Computed values

compound & space group & method & result \\
\hline
LiCaCoF$_6$ & C2/c & GW (G0W0@r2SCAN) & computed direct band gap 4.18 eV; computed electronic band gap E$_g$ with SOC included 4.18 eV; Z factor at the valence band edge 0.70; Z(CBM) 0.67 \\
GdTiSbO$_6$ & P312 & hybrid DFT (HSE06) & computed direct band gap 4.75 eV; computed electronic band gap E$_g$ with SOC included 4.61 eV \\
RbTlSiSeS$_2$ & C2/m & hybrid DFT (HSE06) & computed direct band gap 3.15 eV; computed electronic band gap E$_g$ with SOC included 2.78 eV; computed direct gap E$_g$,dir with spin-orbit coupling included 2.97 eV \\
BaWO$_3$F$_2$ & Pmn2$_1$ & hybrid DFT (HSE06) & computed direct band gap 5.53 eV; computed electronic band gap E$_g$ with SOC included 5.40 eV; crystallographic density D$_x$ 5.71 g/cm^3; energy relative to competing phases 16 meV/atom \\
Na$_2$Ga$_2$GeO$_6$ & C2/m & hybrid DFT (HSE06) & computed direct band gap 5.45 eV; computed electronic band gap E$_g$ with SOC included 5.15 eV \\
C$_{15}$H$_{14}$O$_4$S & P-1 & hybrid DFT (HSE06) & computed direct band gap 3.14 eV; computed electronic band gap E$_g$ with SOC included 3.08 eV \\
Ag$_2$Ti$_4$O$_9$ & P-3c1 & hybrid DFT (HSE06) & computed direct band gap 3.51 eV; computed electronic band gap E$_g$ with SOC included 3.38 eV; crystallographic density D$_x$ 5.37 g/cm^3; energy relative to competing phases 68 meV/atom \\
ordered Mg$_{0.25}$Cd$_{0.25}$Zn$_{0.5}$S & I-42m & hybrid DFT (HSE06) & computed direct band gap 3.21 eV; computed electronic band gap E$_g$ with SOC included 3.19 eV \\